Calculated properties

Ba5N2S2 (C2/m)
functional: r2SCAN+SOC
unit cell volume (18 atoms): 540.1 Å³

TiIr2O6 (P21/c, #14)
functional: r2SCAN meta-GGA
unit cell volume: 190.4 Å³
number of atoms in the cell: 18
volume per atom: 10.58 Å³

Si3Ge5 (P-43m)
functional: PET-OMAD-S (machine-learned potential)
unit cell volume: 172.6 Å³
number of atoms in the cell: 8

scandium arsenate (P21/c, #14)
functional: PET-OMAD-S (machine-learned potential)
unit cell volume (Z = 2): 126.9 Å³

Ni2HfO4 (P41, #76)
functional: r2SCAN+U
unit cell volume (28 atoms): 321.7 Å³

selenium (P2/c, #13)
functional: r2SCAN meta-GGA
unit cell volume (6 atoms): 183.7 Å³
volume per atom: 30.62 Å³

In2AlGaAs2Sb2 (Pm, #6)
functional: DFT (PBE)
unit cell volume: 238.7 Å³
number of formula units Z: 1
volume per atom: 29.84 Å³

Ba5PbSr2Ta4O18 (P-6, #174)
functional: SevenNet-0 (machine-learned potential)
unit cell volume (Z = 1): 508.2 Å³

Ca2VN3 (Cmc21, #36)
functional: DFT (PBE)
unit cell volume (Z = 4): 366.7 Å³

manganese tetraborate (Pmn21, #31)
functional: PBE+U
unit cell volume (Z = 2): 199.9 Å³
volume per atom: 8.330 Å³

HfIr7 (Fm-3m)
functional: rVV10
unit cell volume: 493.0 Å³
number of atoms in the cell: 32

SrNiO2 (Fd-3m, #227)
functional: r2SCAN+U
unit cell volume: 801.9 Å³
number of formula units Z: 16

Ni5GeAl (P4/mmm, #123)
functional: AM05
unit cell volume: 83.43 Å³
number of atoms in the cell: 7

ZrFe4SiGe (Cmmm, #65)
functional: HISS
remark: doubtful
unit cell volume: 404.1 Å³
number of atoms in the cell: 28

SnPbS4 (P3m1, #156)
functional: r2SCAN+D3(BJ)
unit cell volume: 142.1 Å³
number of formula units Z: 1
volume per atom: 23.69 Å³

PtAgCu (I4mm, #107)
functional: r2SCAN+SOC
unit cell volume: 87.59 Å³
number of atoms in the cell: 6
volume per atom: 14.60 Å³

AgGePSe (R3m)
functional: HSE06 hybrid DFT
unit cell volume (hexagonal axes, Z = 3): 276.2 Å³

MgCd2Se3 (C2, #5)
functional: HSE06 hybrid DFT
unit cell volume: 596.3 Å³
number of atoms in the cell: 24
volume per atom: 24.85 Å³

magnesium cyanamide (R-3m, #166)
functional: DFT (PBEsol)
unit cell volume (hexagonal axes): 129.9 Å³
number of atoms in the cell: 12

Ta2W2Ir (I4/mmm, #139)
functional: PET-OMat-S (machine-learned potential)
unit cell volume (Z = 2): 166.7 Å³
volume per atom: 16.67 Å³

Ga2AsSb (P3m1, #156)
functional: WC
unit cell volume: 314.3 Å³
number of formula units Z: 3

sodium lutetium fluoride (P3, #143)
functional: r2SCAN0
unit cell volume (18 atoms): 205.7 Å³

Ti3Pt3ZnSb2 (Imm2, #44)
functional: r2SCAN meta-GGA
unit cell volume: 344.2 Å³
number of formula units Z: 2

ScTe5 (P-1, #2)
functional: HSE06 hybrid DFT
unit cell volume: 417.6 Å³
number of atoms in the cell: 12

ZrPtGa (P63/mmc, #194)
functional: HSE06 hybrid DFT
unit cell volume (Z = 2): 102.9 Å³
volume per atom: 17.15 Å³

Cr3Th2O13 (R32, #155)
functional: r2SCAN+U
unit cell volume (hexagonal axes, 54 atoms): 1066 Å³
volume per atom: 19.74 Å³

CrFeNi2 (C2/m, #12)
functional: r2SCAN meta-GGA
unit cell volume (Z = 40): 1840 Å³
volume per atom: 11.50 Å³

ordered In0.8Al0.2N (Cc, #9)
functional: r2SCAN meta-GGA
unit cell volume: 575.2 Å³
number of atoms in the cell: 40
volume per atom: 14.38 Å³

sodium plumbite (C2/c, #15)
functional: SevenNet-l3i5 (machine-learned potential)
unit cell volume: 412.1 Å³
number of atoms in the cell: 20

KLi2ScSb2 (C2/m, #12)
functional: PET-OMat-S (machine-learned potential)
unit cell volume (12 atoms): 312.5 Å³

B19 WIr
functional: DFT (PBE)
unit cell volume: 60.19 Å³
number of formula units Z: 2

ScMn3Rh4 (Im-3m, #229)
functional: r2SCAN meta-GGA
unit cell volume (16 atoms): 231.8 Å³